tetragonal BaSnF4 was studied in r²SCAN+rVV10, where its total spin moment equals 0.00 μB/formula unit.
CoPtAl2 in P4/mmm, No. 123 was studied in RPBE, where its magnetic moment equals 0.78 μB/formula unit.
BaSbF5 in Pbcm, No. 57 was studied in r²SCAN+rVV10, where its total spin moment per formula unit equals 0.00 μB.
CaAs2O6 in P-31m, No. 162 was studied in r²SCAN, where its net moment equals 0.00 μB/formula unit.
Mg2AsBr in I-42d was studied in r²SCAN, where its magnetic moment equals 0.00 μB/formula unit.
LiCuSi2B12 in R3m, No. 160 was studied in r²SCAN, where its net magnetisation equals 0.00 μB per formula unit.
Sc3Bi2 in P4/m, No. 83 was studied in r²SCAN+rVV10, where its total magnetic moment equals 1.58 μB per formula unit.
Within r²SCAN+D4, AgBiSeS in Cc, No. 9 is found to have a magnetic moment of 0.00 μB per formula unit.
Y2BiO2 in I4/mmm, No. 139 was studied in r²SCAN, where its net moment equals 0.00 μB/formula unit.
Within r²SCAN, Pr12N7F2 in C2/m, No. 12 (remark: 4f moments left out) is found to have a magnetic moment of 2.91 μB per formula unit.
Within PBE, BaLaTe2 in P63/mmc, No. 194 is found to have a magnetic moment per formula unit of 0.00 μB.
Ca3GeN3 in R-3 was studied in r²SCAN, where its net moment per formula unit equals 0.00 μB.
Ti3As in P42/n was studied in r²SCAN, where its magnetic moment per formula unit equals 0.00 μB.
YBiIn2O6 in I4/mmm was studied in r²SCAN+rVV10, where its total spin moment per formula unit equals 0.00 μB.
Li5ReO6 in C2/m was studied in r²SCAN, where its net moment equals 0.00 μB/formula unit.
Sr5Pd2Pb in I4/mcm was studied in r²SCAN, where its net moment per formula unit equals 0.00 μB.
Within r²SCAN, LaFe2AsN in Cmcm, No. 63 is found to have a total magnetic moment of 0.00 μB per formula unit.
Within r²SCAN, MnNb4S8 in P63/mmc, No. 194 is found to have a magnetic moment per formula unit of 3.79 μB.
Cs4Ti4Ge3O16 in R3m, No. 160 was studied in r²SCAN+rVV10, where its net magnetic moment equals 0.00 μB per formula unit.
Mn3Fe6Ga3Ge2 in Amm2, No. 38 was studied in r²SCAN (remark: the magnetic order is undecided), where its total spin moment equals 18.19 μB per formula unit.
Within r²SCAN, Mg4Rh3Zn in I4/mmm, No. 139 is found to have a magnetic moment of 0.00 μB/formula unit.
NiS3O9 in Cc was studied in r²SCAN+U, where its total spin moment per formula unit equals 0.00 μB.
BaAg2MnV2O8 in P-3, No. 147 was studied in HSE06+D3 (remark: the magnetic order is undecided), where its magnetic moment equals 5.00 μB per formula unit.
Ca2SiS4 in P21, No. 4 was studied in r²SCAN, where its total magnetic moment per formula unit equals 0.00 μB.